TiTa$_{5}$W$_{4}$ (P4/mmm, No. 123) by r²SCAN → crystal density 16.5 g/cm3
Y2Co3Al (P63/mmc) by r²SCAN → lightness (L*) 80, a* value 2, b* coordinate in CIELAB colour space 0.00, colour coordinate C* (CIELAB) 2
Pb$_{3}$Ga$_{3}$Ge$_{2}$SbO$_{14}$ (P321, No. 150) by r²SCAN → frequency ω of the strongest infrared-active mode 484 1/cm, intensity of the strongest IR band 1922 km/mol, total IR intensity 15638 km/mol, wavenumber of the highest-lying longitudinal polar phonon 823 1/cm
Tl$_{2}$YUS$_{4}$ (P2/m, No. 10) by r2SCAN+rVV10 → formation energy from the elements -1.5 eV atom⁻¹
SrMg2Hg6 (Immm), +2.4% biaxial strain in the (001) plane by HSE → calculated bandgap 0.0 eV
CaTi2TeO8 (C2/m) by r²SCAN → elastic tensor component C$_{46}$ 3.4 GPa
infinite-layer CaCuO$_{2}$ (112) surface by r2SCAN+rVV10 → surface energy 1.3 J m-2
CaU$_{2}$O$_{7}$ (R$\bar{3}$m, No. 166) by HSE → calculated direct gap E$_{g}$^dir 3.62 eV, calculated electronic band gap E$_{g}$ with SOC included 3.10 eV, calculated spin-orbit-corrected direct band-gap energy 3.41 eV
Al$_{3}$CrO$_{6}$ (Pc, No. 7) by r2SCAN+U → effective mass of electrons 4.20 m0
Ga3AlP4 (R3m), -2.4% uniaxial strain along [0001] by r²SCAN → cell volume per atom 20 Å^3/atom
CaScTaCu$_{2}$ (I$\bar{4}$m2, No. 119) by r²SCAN → crystal density 6.479 g/cm3
glassy SiO$_{2}$–Al$_{2}$O$_{3}$–B$_{2}$O$_{3}$–P$_{2}$O$_{5}$ (51.9 mol% SiO$_{2}$, 23 mol% Al$_{2}$O$_{3}$, 14.8 mol% B$_{2}$O$_{3}$, 10.4 mol% P$_{2}$O$_{5}$) by r2SCAN+rVV10 (remark: a learned potential made the glass) → c$_{v}$ (harmonic, 100 K) 0.276 J/(g K), c$_{v}$ (harmonic, 150 K) 0.431 J/(g K), c$_{v}$ (harmonic, 200 K) 0.563 J/(g K), c$_{v}$ (harmonic, 250 K) 0.675 J/(g K), c$_{v}$ (harmonic, 300 K) 0.770 J/(g K), c$_{v}$ (harmonic, 400 K) 0.914 J/(g K)
CuHgSe$_{2}$ (I$\bar{4}$2d, No. 122) by r²SCAN → net magnetic moment μ 0.0 μ_B/atom
film of AuBi on a-Al$_{2}$O$_{3}$ by r²SCAN (remark: a learned potential made the glass; this method failed a lab check: effective work function on HfO₂) → eWF 4.36 eV
Y$_{2}$MgAg$_{3}$ (P$\bar{3}$m1, No. 164) by r²SCAN → Y 4d contribution to N(E$_{F}$) in states per eV per Y atom 1.14, Ag 4d contribution to N(E$_{F}$) in states per eV per Ag atom 0.057
CoNi$_{3}$Zn (P2$_{1}$/m, No. 11) by r2SCAN+SOC → Co orbital moment for magnetization along the b axis 0.079 μ_B
yttrium(III) telluride (Y$_{2}$Te$_{3}$) (Immm, No. 71), (103) surface plane by r2SCAN+rVV10 → surface energy 0.5 J m-2
Na$_{2}$S(111)/Sm$_{2}$O$_{2}$Se(01$\bar{1}$1) stack, fit 2 by r2SCAN+rVV10 → ideal work of separation 0.332 J m-2, minimum distance across the interface d$_{min}$ 2.35 Å, potential step due to the interface dipole -0.922 eV
indium(III) chloride (InCl$_{3}$), Ti incorporated on the In sublattice (Ti$_\text{In}$) in a sheet, 1/8 substitution by HSE03 → calculated HOMO-LUMO energy gap ΔE$_{HL}$ 2.475 eV, total spin magnetic moment of the cell 1 μ_B, highest spin magnetic moment among all atomic sites 0.885 μ_B
Ca$_{2}$RhAg (P4/mmm, No. 123) by r²SCAN (remark: metallic, and in good metals electrons carry most of the heat) → Pugh's ductility index (B/G) 2.05, longitudinal speed of sound 4.05 km s⁻¹, transverse acoustic velocity 2.20 km s⁻¹, average sound velocity 2.46 km s⁻¹, Debye temp. 260 K, minimum lattice contribution to the thermal conductivity 0.60 W/(m·K)
Mg3Rh3In (R-3m) by r²SCAN → intraband plasma frequency 4.18 eV, r.m.s. Fermi speed 6.33 ×10⁵ m/s, ρ$_{0λ}$ product 18.6 ×10⁻¹⁶ Ω m², smallest intraband plasma frequency 3.94 eV, maximum Drude plasma frequency 4.30 eV, ρ × λ (best axis) 17.8 ×10⁻¹⁶ Ω m²
Hf2Au4Cd3 (P-3m1) by LAK (remark: doubtful: it includes the strain energy of another functional's geometry) → formation energy from the elements -0.2 eV atom⁻¹
TiO$_{2}$(112) (I4$_{1}$/amd)/Sr$_{2}$TiO$_{4}$(001) stack by r2SCAN+rVV10 → ideal work of separation 0.845 J m-2, minimum distance across the interface d$_{min}$ 2.43 Å, potential step due to the interface dipole 1.81 eV
Ag$_{2}$ZnSiO$_{4}$ (I$\bar{4}$, No. 82) by r²SCAN (remark: signs depend on the cell's orientation) → clamped-ion electro-optic coefficient r$_{63}$ 3.90 pm/V, clamped-ion electro-optic coefficient r$_{41}$ 4.07 pm/V, clamped-ion electro-optic coefficient r$_{13}$ 0.07 pm/V, clamped-ion electro-optic coefficient r$_{51}$ 0.07 pm/V
KrH$_{2}$ (P4$_{2}$/mnm, No. 136) by r2SCAN+rVV10 (remark: doubtful) → cell volume per atom 28 Å^3/atom
Sc5TiAl3 (P63/mcm) by r²SCAN (remark: metallic, and in good metals electrons carry most of the heat) → Pugh's ductility index (B/G) 1.48, longitudinal speed of sound 6.78 km s⁻¹, transverse acoustic velocity 4.04 km s⁻¹, average sound velocity 4.47 km s⁻¹, Debye temp. 486 K, minimum lattice contribution to the thermal conductivity 1.1 W/(m·K)
BiGaAlSe$_{4}$ (P4/nnc, No. 126) by r2SCAN shifted to the HSE06 gap+SOC → static index of refraction (electronic only) 2.84, clamped-ion dielectric permittivity ε(∞) 8.07, refractive index at a wavelength of 589 nm 3.41, long-wavelength refractive-index anisotropy 0.150, Δn at 589 nm 0.261, photon energy at which the direct absorption coefficient reaches 1 μm⁻¹ 2.29 eV
CaZn$_{4}$Ge$_{3}$ (P4/mmm, No. 123) by r²SCAN → elastic tensor component C$_{11}$ 93.4 GPa, elastic tensor component C$_{12}$ 60.4 GPa, elastic tensor component C$_{13}$ 54.1 GPa, elastic tensor component C$_{33}$ 107 GPa, elastic tensor component C$_{44}$ 42.0 GPa, elastic tensor component C$_{66}$ 21.4 GPa
Cu$_{2}$TaO$_{4}$ (P4$_{1}$22, No. 91) by r²SCAN → crystal density 7.72 g/cm3, E$_{compound}$ − E$_{competing}$ phases 137 meV per atom, cohesive energy 5.61 eV atom⁻¹, density of states at the Fermi level 0.36 per eV per atom
LiFe$_{6}$Ge$_{6}$ (Immm, No. 71) by r²SCAN → formation energy from the elements -0.1 eV atom⁻¹
Tl$_{2}$ZrSe$_{3}$ (010) surface (P2$_{1}$/m, No. 11), d$_{slab}$ = 4.0 Å by HSE → surface ionisation energy 5.9 eV
Ag$_{5}$Bi (Cmmm, No. 65) by r²SCAN → absorption cross section per particle volume (C$_{abs}$/V) for a small sphere immersed in water, 400 to 700 nm 19 μm²/μm³, absorption cross section per particle volume (C$_{abs}$/V) for a small sphere immersed in water, 700 to 1350 nm 3.5 μm²/μm³